DFT results

DFT-PBEsol run on LiMgPtSn [F-43m] finished: unit cell volume = 264.0 Å³, number of atoms in the cell = 16
r²SCAN+rVV10 run on hexagonal FrMnCl3 [P6_3/mmc] (remark: not the ground state) finished: unit cell volume (10 atoms) = 285.6 Å³, volume per atom = 28.56 Å³
DFT-r2SCAN run on orthorhombic AlTaO4 [Cmmm] finished: unit cell volume = 123.7 Å³, number of atoms in the cell = 12
r²SCAN+SOC run on orthorhombic ZrTa2Ru6In3 [Cmmm] finished: unit cell volume = 391.0 Å³, number of atoms in the cell = 24, volume per atom = 16.29 Å³
DFT-PBEsol run on orthorhombic ordered Zn0.5Cd0.5As2 [F222] finished: unit cell volume (24 atoms) = 544.7 Å³
EAM (force field) run on monoclinic PtAg [Pm] finished: unit cell volume (Z = 3) = 92.96 Å³
DFT-r2SCAN run on monoclinic KRb5Au2Br4 [C2/m] finished: unit cell volume = 981.5 Å³, number of atoms in the cell = 24
r²SCAN+rVV10 run on monoclinic La4Sb3N2 [C2/m] finished: unit cell volume (18 atoms) = 530.1 Å³
DFT-HSE06 run on rhombohedral Cs4BeAsP [R3m] finished: unit cell volume (hexagonal axes, 21 atoms) = 888.5 Å³
DFT-r2SCAN run on cubic Er3Tl [Pm-3m] finished: unit cell volume (Z = 1) = 109.3 Å³
DFT-r2SCAN run on rhombohedral LiCeS2 [R-3m] finished: unit cell volume (hexagonal axes) = 271.1 Å³, number of atoms in the cell = 12
DFT-PBEsol run on tetragonal SrCuSb [P4/nmm] finished: unit cell volume (6 atoms) = 148.4 Å³
DFT-r2SCAN run on monoclinic NaLiAl2TiSi3O12 [P2_1] finished: unit cell volume (Z = 2) = 442.8 Å³, volume per atom = 11.07 Å³
r²SCAN+rVV10 run on tetragonal Pb3GeTe4 [P4/mmm] finished: unit cell volume (Z = 1) = 259.2 Å³, volume per atom = 32.40 Å³
PET-MAD-S 1.6 (machine-learned potential) run on stishovite (SiO2) [P4_2/mnm] finished: unit cell volume = 46.75 Å³, number of formula units Z = 2, volume per atom = 7.792 Å³
rev-vdW-DF2 run on monoclinic Sr2ThCu2S5 [C2/m] finished: unit cell volume (Z = 2) = 439.4 Å³
DFT-PBE run on L1₀-ordered AuAg finished: unit cell volume (2 atoms) = 35.64 Å³
DFT-r2SCAN run on monoclinic Pt2Cu3 [C2/m] finished: unit cell volume (Z = 2) = 131.7 Å³
DFT-PBEsol run on tetragonal LaNiNb2O7Cl [P4/mmm] (remark: doubtful) finished: unit cell volume = 171.1 Å³, number of atoms in the cell = 12
DFT-r2SCAN run on monoclinic PrNd2Pm3N6 [C2/m] finished: unit cell volume = 407.0 Å³, number of formula units Z = 2
r²SCAN+rVV10 run on tetragonal YCu3Sb3 [P4/nmm] finished: unit cell volume = 278.0 Å³, number of formula units Z = 2, volume per atom = 19.86 Å³
PET-OMAD-S (machine-learned potential) run on monoclinic YGaAl6N8 [Pm] finished: unit cell volume = 182.6 Å³, number of formula units Z = 1
DFT-r2SCAN run on triclinic CuV2O6 [P-1] finished: unit cell volume = 110.5 Å³, number of formula units Z = 1
CHGNet 0.3.0 (machine-learned potential) run on tetragonal Tl5Bi3 [I4/mcm] finished: unit cell volume = 1081 Å³, number of formula units Z = 4
HSEsol run on chalcopyrite CuBSe2 finished: unit cell volume = 264.0 Å³, number of formula units Z = 4
r²SCAN+rVV10 run on rhombohedral Pb4SeS3 [R-3m] finished: unit cell volume (hexagonal axes) = 647.0 Å³, number of formula units Z = 3, volume per atom = 26.96 Å³
DFT-r2SCAN run on orthorhombic Be3Sn2P4Se [P222] finished: unit cell volume = 1555 Å³, number of formula units Z = 8
DFT-r2SCAN run on V2W2CN [I-4m2] finished: unit cell volume (Z = 2) = 136.1 Å³
DFT-r2SCAN run on B2 PdCu finished: unit cell volume (Z = 1) = 26.46 Å³, volume per atom = 13.23 Å³
DFT-PBEsol run on Pb2NiMoO6 [Fm-3m] finished: unit cell volume = 485.4 Å³, number of atoms in the cell = 40
PBE+D3 run on Ca2InGe [Fmmm] finished: unit cell volume (32 atoms) = 808.0 Å³
MACE-MPA-0 (machine-learned potential) run on Mg3ZnSe4 [P4/mmm] finished: unit cell volume (8 atoms) = 163.7 Å³, volume per atom = 20.46 Å³